DFT results

Within DFT-r2SCAN, tetragonal Mg$_{4}$PdIn (space group #140) is found to have a colour CIELAB (L*) of 92, a colour CIELAB (a*) of -1, a colour CIELAB (b*) of 6 and a colour CIELAB (C*) of 6.
Within DFT-r2SCAN, wurtzite-stannite Cu$_{2}$HgSiSe$_{4}$ is found to have a Frohlich binding (hole) of 10 meV and a Frohlich binding (electron) of 4 meV.
W on Hf's site next to a vacancy of Hf in monoclinic HfO2 (space group P21/c) was studied in DFT-HSE06 (remark: W_Hf–v_Hf(+2) can rearrange into a lower defect; the host may rearrange around W_Hf–v_Hf(+2); a lower state of W_Hf–v_Hf(+2) may be missing; W_Hf–v_Hf can rearrange into a lower defect), where its net spin moment (charge +2) equals 2 μB.
Within DFT-r2SCAN, rhombohedral Cd$_{2}$BiCl (space group #160) is found to have a density of states within about 0.2 eV of the Fermi level of 0.177 states/eV per atom and a mean Fermi velocity of 3.663 10⁵ m/s.
monoclinic Nb$_{5}$As$_{2}$Se$_{2}$ (space group #12) was studied in DFT-r2SCAN, where its volume equals 18.9 Å³/atom.
Within DFT-r2SCAN, rhombohedral Pt$_{6}$Zn$_{8}$Ga (space group #148) is found to have a plasma frequency of 5.84 eV, a rms Fermi velocity of 7.82 ×10⁵ m/s, a resistivity times mean free path of 11.9 ×10⁻¹⁶ Ω m², a lowest plasma frequency of 5.52 eV, a highest plasma frequency of 6.00 eV and a resistivity times mean free path along best axis of 11.4 ×10⁻¹⁶ Ω m².
Within DFT-r2SCAN, LaPd2Ge3 (space group I4/mmm) is found to have an interband ε2 (3 eV) of 10 and an interband ε2 (5 eV) of 7.6.
Within r2SCAN+rVV10, trigonal KCaBiCl$_{6}$ (space group #163) is found to have a quadrupole coupling size (Ca) of 0.447 MHz, a highest NQR line (Ca) of 0.096 MHz, a field gradient Vzz (Bi) of 2.16 ×10²¹ V/m², a field gradient's asymmetry (Bi) of 0.00, a quadrupole coupling size (Bi) of 22.0 MHz and a highest NQR line (Bi) of 3.67 MHz.
Within DFT-r2SCAN, ZnGaON (space group Pmc21) is found to have a gap slope with pressure of 18.3 meV/GPa, a theoretical gap slope with log volume of -2.93 eV, a theoretical least direct gap slope with log volume of -3.04 eV and a hydrostatic bulk modulus of 160 GPa.
monoclinic La$_{4}$GeAsTe$_{2}$ (space group #10) was studied in DFT-r2SCAN, where its shear modulus equals 35 GPa and its Young's modulus equals 88 GPa.
orthorhombic V$_{2}$B$_{3}$ (space group #63) ((001) biaxial strain, ε = +2%) was studied in MACE-MPA-0 (machine-learned potential), where its energy relative to the unstrained cell equals 14.56 meV/atom and its mean in-plane stress, positive in tension equals 13.35 GPa.
triclinic C$_{18}$H$_{46}$Cl$_{2}$N$_{2}$O$_{2}$Si$_{2}$ (space group #2) was studied in r2SCAN+rVV10, where its elastic constant (C44) equals 10.1 GPa, its elastic constant (C55) equals 4.8 GPa, its elastic constant (C66) equals 4.2 GPa, its elastic constant (C14) equals -1.6 GPa, its elastic constant (C15) equals 0.8 GPa and its elastic constant (C16) equals 0.4 GPa.
Within HSE06 + SOC, trigonal ScSiTe$_{3}$ (space group #162) is found to have a undoped Seebeck coefficient (600 K) of 139 μV/K and a undoped Seebeck coefficient (900 K) of 83 μV/K.
Within DFT-r2SCAN, tetragonal CaMg$_{12}$ (space group #139) (remark: metallic, and in good metals electrons carry most of the heat) is found to have a bulk over shear modulus of 1.49, a longitudinal sound speed of 6.31 km/s, a transverse sound speed of 3.76 km/s, a mean sound speed of 4.16 km/s, a Debye temperature of 428 K and a minimum lattice thermal conductivity of 0.92 W/(m K).
Within DFT-r2SCAN, monoclinic Na$_{4}$LiCl$_{5}$ (space group #12) is found to have a field gradient Vzz (Li) of -0.018 ×10²¹ V/m², a field gradient's asymmetry (Li) of 0.53, a quadrupole coupling size (Li) of 0.018 MHz and a highest NQR line (Li) of 0.009 MHz.
Within Boltzmann equation in the hybrid HSE06, hexagonal Ba$_{3}$MoN$_{3}$ (space group #176) is found to have a share of the lattice thermal conductivity that is tunnelling between modes at 300 K by the Boltzmann equation in HSE06 of 6.34 % and a mean width of the phonons, as a share of their frequency, at 300 K by the Boltzmann equation in HSE06 of 4.03 %.
AlS (space group P2/m) was studied in DFT-r2SCAN, where its Debye mean of the sound speeds equals 2.34 km/s, its highest sound speed in any direction equals 7.11 km/s, its lowest sound speed in any direction equals 1.12 km/s, its acoustic impedance of a polycrystal equals 9.9 MRayl and its least lattice thermal conductivity at 300 K by Cahill's model equals 0.62 W/(m K).
monoclinic C$_{8}$H$_{12}$BGaIN$_{4}$S$_{2}$ (space group #12) was studied in r2SCAN+rVV10, where its electrons per atom (filled shells, C 2p) equals 2.7, its band centre from the valence band top (filled shells, C 2p) equals -5.70 eV, its electrons per atom (filled shells, N 2p) equals 3.3, its band centre from the valence band top (filled shells, N 2p) equals -6.25 eV, its electrons per atom (filled shells, H 1s) equals 0.7 and its band centre from the valence band top (filled shells, H 1s) equals -5.72 eV.
orthorhombic Sr$_{3}$RhZn$_{2}$ (space group #62) was studied in DFT-r2SCAN, where its mean Bader charge (Sr) equals 1.22 e, its mean Bader charge (Rh) equals -1.58 e and its mean Bader charge (Zn) equals -1.05 e.
The $\mathrm{Ca_{Ag}}$ defect in hexagonal CaAgP (space group #189) was studied in r2SCAN with HSE06 band edges, where its transition level above valence band (+1/0) equals 0.15 eV and its transition level below conduction band (+1/0) equals 0.01 eV.
Fe2Rh3Cu (space group P4/mmm) was studied in DFT-r2SCAN, where its site moments (Fe) equals 3.41 μB and its site moments (Cu) equals 0.08 μB.
The (02-1) surface of NaMoSeS (space group P-1) was studied in r2SCAN+rVV10 (remark: may be polar), where its surface energy equals 0.83 J/m2.
Within PET-OMAD-S (machine-learned potential), tetragonal Au$_{2}$AgIn$_{2}$Sn (space group #115) ((001) biaxial strain, ε = -0.75%) (remark: without LO-TO splitting) is found to have a highest zone-center phonon of 155 cm-1.
The $\mathrm{C_{P}}$ defect in triclinic SrSi$_{7}$P$_{10}$ (space group #1) (at (0.35, 0.43, 0.25), Wyckoff 1a) was studied in DFT-HSE06 (remark: further charges may be stable), where its transition level above valence band (0/-1) equals 0.21 eV and its transition level below conduction band (0/-1) equals 1.15 eV.
orthorhombic La$_{3}$Co (space group #63) was studied in DFT-r2SCAN, where its mean Bader charge (La) equals 0.53 e and its mean Bader charge (Co) equals -1.60 e.
trigonal Ba$_{2}$SrTe$_{3}$ (space group #164) was studied in DFT-r2SCAN, where its lowest optical phonon at the zone centre (negative if imaginary) equals 55.71 cm⁻¹, its mean lattice thermal conductivity at 300 K equals 5.551 W/(m K), its lattice thermal conductivity across the c axis at 300 K equals 5.500 W/(m K), its lattice thermal conductivity along the c axis at 300 K equals 5.654 W/(m K) and its mean lattice thermal conductivity at 300 K with a single isotope of each element equals 5.707 W/(m K).
Within DFT-r2SCAN, orthorhombic ScPdAs (space group #62) is found to have a field gradient Vzz (Sc) of -0.93 ×10²¹ V/m², a field gradient's asymmetry (Sc) of 0.86, a quadrupole coupling size (Sc) of 4.96 MHz, a highest NQR line (Sc) of 0.979 MHz, a field gradient Vzz (As) of 8.99 ×10²¹ V/m² and a field gradient's asymmetry (As) of 0.23.
tetragonal TiW (space group #129) was studied in DFT-r2SCAN, where its reflectance (450 nm) equals 51 %, its reflectance (550 nm) equals 55 %, its reflectance (633 nm) equals 56 % and its reflectance (650 nm) equals 56 %.
Ag4PdF7 (space group P1) was studied in DFT-r2SCAN, where its other spins edge below the valence band top equals 0.03 eV and its other spins edge above the conduction band bottom equals 0.99 eV.
Within GW (G₀W₀@r2SCAN), monoclinic RbSb$_{2}$ (space group #12) is found to have a theoretical band gap of 1.16 eV.
Within r2SCAN with HSE06 band edges, the $\mathrm{N_{O}}$ defect in orthorhombic BiScO$_{4}$ (space group #65) (Wyckoff 4j, x = 0, y = 0.2, z = 0.5) is found to have a transition level above valence band (+1/0) of 0.07 eV and a transition level below conduction band (+1/0) of 1.67 eV.
Within r2SCAN+rVV10, orthorhombic Cs$_{2}$PdBi$_{2}$ (space group #63) is found to have a hole mass (along c) of 0.89 m_e, a hole mass (along a) of 2.3 m_e and a hole mass (along b) of 3.8 m_e.